DFT results

With WC, we obtain for InGaAsBi (space group P3m1, No. 156) a unit cell volume of 119.1 Å³, a number of atoms in the cell of 4 and a volume per atom of 29.79 Å³.
With r2SCAN+rVV10, we obtain for Al$_{12}$Cd$_4$BaSe$_9$S$_{12}$ (space group Cm, No. 8) a unit cell volume of 1826 Å³, a number of atoms in the cell of 76 and a volume per atom of 24.03 Å³.
Calculations on CaC2N2Se2 (space group C2/c) with optPBE-vdW yield a unit cell volume (28 atoms) of 540.4 Å³.
With r2SCAN+rVV10, we obtain for CeCuNSe (space group P4/nmm) a unit cell volume of 134.6 Å³, a number of atoms in the cell of 8 and a volume per atom of 16.83 Å³.
Calculations on MoBr6 (space group R-3) with sX-LDA yield a unit cell volume (hexagonal axes) of 568.3 Å³ and a number of formula units Z of 3.
Calculations on ThYb (space group Pm-3m, No. 221) with r2SCAN+rVV10 yield a unit cell volume of 61.94 Å³, a number of formula units Z of 1 and a volume per atom of 30.97 Å³.
Calculations on Mo$_4$Ta$_5$ (space group P-3m1, No. 164) with r²SCAN yield a unit cell volume (9 atoms) of 151.1 Å³ and a volume per atom of 16.79 Å³.
With PBEsol+D3, we obtain for RbNaZn2P2 (space group P-3m1) a unit cell volume of 131.5 Å³ and a number of formula units Z of 1.
Calculations on BiPbGeTaO6 (space group F-43m) with PET-OMat-S (machine-learned potential) yield a unit cell volume of 621.2 Å³ and a number of formula units Z of 4.
Calculations on InTiNi$_2$ (space group Fm-3m, No. 225) with PBE yield a unit cell volume of 230.1 Å³ and a number of formula units Z of 4.
With r²SCAN, we obtain for rhombohedral TiBaO$_3$ a unit cell volume (hexagonal axes, Z = 3) of 194.9 Å³ and a volume per atom of 12.99 Å³.
With SevenNet-l3i5+D3(BJ) (machine-learned potential), we obtain for C22H24O4 (space group P-1) a unit cell volume (100 atoms) of 924.5 Å³ and a volume per atom of 9.245 Å³.
Calculations on RbLiS (space group P4/nmm) with LDA yield a unit cell volume (6 atoms) of 129.5 Å³ and a volume per atom of 21.58 Å³.
Calculations on W5NiSi10P20 (space group Cmc21) with r2SCAN+rVV10 yield a unit cell volume (Z = 4) of 2599 Å³ and a volume per atom of 18.05 Å³.
Calculations on B$_4$NPAs$_2$ (space group P-4m2, No. 115) with SCAN yield a unit cell volume of 88.48 Å³, a number of atoms in the cell of 8 and a volume per atom of 11.06 Å³.
Calculations on Na2NbF7 (space group C2/c) with r²SCAN yield a unit cell volume of 520.8 Å³, a number of formula units Z of 4 and a volume per atom of 13.02 Å³.